We ran r2SCAN+rVV10 on a PrHg(110)/GaAs(110) stack (remark: this method failed a lab check: work of separation) and found that its work of separation is 1.87 J/m^2.

We ran r2SCAN+rVV10 on a Ti2C(100)/TiC(100) stack and found that its work of separation is 4.58 J/m^2, its shortest distance across the interface is 2.05 angstrom and its contact potential difference (CPD) is -0.780 eV.

We ran r2SCAN+rVV10 on a cubic GaN(110)/Rb2P3(001) stack and found that its work of separation is 0.33 J/m^2, its shortest distance across the interface is 2.87 angstrom and its dipole-induced potential shift at the interface is 2.23 eV.

When a cubic LaAlO3(110)/HfPdSn(110) stack is calculated with r2SCAN+rVV10, the work of separation is 1.86 J/m^2, the shortest distance across the interface is 1.98 angstrom and the dipole-induced potential shift at the interface is -0.513 eV.